{"formula": "chalcopyrite ZnSnSb2", "case": "+1.5% biaxial strain in the (110) plane", "experiment": "unstrained ZnSnSb2 (chalcopyrite, I-42d): band gap = 0.4 eV (298 K)", "xc": "DFT-PBEsol", "calculated bandgap energy [eV]": 0.00}
{"formula": "Na2LiTaNb2O6(0001) surface", "sg": "P6_3/mmc", "xc": "DFT (r2SCAN)", "remark": "may be polar", "surface formation energy [J/m^2]": 1.13}
{"formula": "MoTe2", "sg": "Pnnm", "xc": "r2SCAN+SOC", "DOS near EF (about ±0.2 eV) [states/eV per atom]": 0.287}
{"formula": "Y3MgCu2", "sg": "P4/mmm", "xc": "DFT (r2SCAN)", "free-carrier plasma frequency [eV]": 3.82, "rms electron group velocity at EF [×10⁵ m/s]": 4.56, "ρλ [×10⁻¹⁶ Ω m²]": 16.3, "minimum plasma energy ħω_p [eV]": 3.16, "largest principal value of ωp [eV]": 4.12, "resistivity scaling figure of merit ρλ for the best axis [×10⁻¹⁶ Ω m²]": 14.5}
{"formula": "α-LiAlO2", "sg": "R-3m", "case": "electrons", "xc": "HSE06 with spin–orbit coupling", "thermoelectric power at 900 K and a carrier density of 1e+18 cm⁻³ [μV K⁻¹]": -554, "thermoelectric power at 900 K and a carrier density of 1e+19 cm⁻³ [μV K⁻¹]": -357, "thermoelectric power at 900 K and a carrier density of 1e+20 cm⁻³ [μV K⁻¹]": -172}
{"formula": "SrLaO2I", "sg": "Cmcm", "xc": "r2SCAN with spin–orbit coupling", "valence-band spin splitting Δv [meV]": 0.00, "linear spin-splitting coefficient for holes [eV Å]": 0.00, "conduction band spin-splitting energy [meV]": 0.00, "spin-splitting coefficient α for conduction electrons [eV Å]": 0.00}
{"formula": "Lu2Cu2O5", "sg": "Pna21", "case": "(100) surface, ending in half a plane of O over Cu, Lu, half a plane of O, O, 2 O, Lu, Cu, Cu, Lu, 2 O, O, 2 O, Lu, Cu, Cu, Lu, 2 O, O, 2 O, Lu, Cu, Cu, Lu, 2 O and O, from the bulk band edges", "xc": "DFT (r2SCAN)", "surface IP [eV]": 5.82}
{"formula": "ordered Rb0.5Li0.5HgF4", "sg": "P-1", "xc": "DFT (r2SCAN)", "hole mass 5° off [110] [m_e]": 5.5, "hole mass 23° off [1−10] [m_e]": 32}